Calculated properties

Formula  Symmetry  System  Functional  Electronic relative permittivity ε_el provided to AMSET
Te₈S  C2  temperature: 600, bands: hse06, carriers: holes, doping: 19  perturbation theory (r2SCAN)  16.9
ordered CdTe₀.₈S₀.₂  R3m  -  perturbation theory (r2SCAN)  7.3
AgGaGe₂Se₆  Cc  -  perturbation theory (r2SCAN)  6.6
WO3  Pbcm  -  perturbation theory (r2SCAN)  5.3
Cu₂MgSiSe₂S₂  Pmn2₁  temperature: 600, bands: hse06, carriers: holes, doping: 19  perturbation theory (r2SCAN)  6.5
Bi₆UO₁₂  R3̄  temperature: 900, bands: hse06, carriers: electrons, doping: 19  perturbation theory (r2SCAN)  5.5
CuGaGeTe₄  I4̄  temperature: 600, bands: hse06, carriers: electrons, doping: 19  perturbation theory (r2SCAN)  12.1
MgCdZn2Te4  I-4  temperature: 900, bands: hse06, carriers: holes, doping: 19  perturbation theory (r2SCAN)  6.9